Calculations on conduction-band electrons in gamma-silicon nitride (Fd-3m) with HSE06 + spin-orbit coupling yield a (S²σ/τ)_max at T = 300 K of 7.8 ×10¹⁰ W/(m K² s), a (S²σ/τ)_max at T = 600 K of 22 ×10¹⁰ W/(m K² s) and a (S²σ/τ)_max at T = 900 K of 40 ×10¹⁰ W/(m K² s).
With r²SCAN + spin-orbit coupling, we obtain for electrons in In2AlAsSe3 (Cm) a peak relaxation-time-normalized power factor at 300 K with S at least 100 μV K⁻¹ in absolute value of 1.6 ×10¹⁰ W/(m K² s), a peak relaxation-time-normalized power factor at 600 K with S at least 100 μV K⁻¹ in absolute value of 4.3 ×10¹⁰ W/(m K² s) and a peak relaxation-time-normalized power factor at 900 K with S at least 100 μV K⁻¹ in absolute value of 11 ×10¹⁰ W/(m K² s).
With r²SCAN + spin-orbit coupling, we obtain for conduction-band electrons in ordered AgTe0.5SeS0.5 (Cc) (remark: The undoped crystal's own electrons and holes change the coefficient by 10 μV/K or more up to 10¹⁹ per cm³ at 900 K, and the second set's often at heavier doping and lower temperature too. Those values hang on the gap, and on giving electrons and holes the same relaxation time. r2SCAN usually makes a gap too narrow. HSE06 gives these bands a gap of 1.24 eV) a (S²σ/τ)_max at T = 300 K of 9.9 ×10¹⁰ W/(m K² s), a (S²σ/τ)_max at T = 600 K of 25 ×10¹⁰ W/(m K² s) and a (S²σ/τ)_max at T = 900 K of 33 ×10¹⁰ W/(m K² s).
Calculations on valence-band holes in IrSbS4 (C2/m) with r²SCAN + spin-orbit coupling (remark: The undoped crystal's own electrons and holes change the coefficient by 10 μV/K or more up to 10¹⁸ per cm³ at 900 K, and the second set's often at heavier doping and lower temperature too. Those values hang on the gap, and on giving electrons and holes the same relaxation time. r2SCAN usually makes a gap too narrow. HSE06 gives these bands a gap of 1.78 eV) yield a (S²σ/τ)_max at T = 300 K of 34 ×10¹⁰ W/(m K² s), a (S²σ/τ)_max at T = 600 K of 60 ×10¹⁰ W/(m K² s) and a (S²σ/τ)_max at T = 900 K of 72 ×10¹⁰ W/(m K² s).